InGaAsP [R3m] was studied in r²SCAN, where its net magnetic moment equals 0.00 μB/formula unit.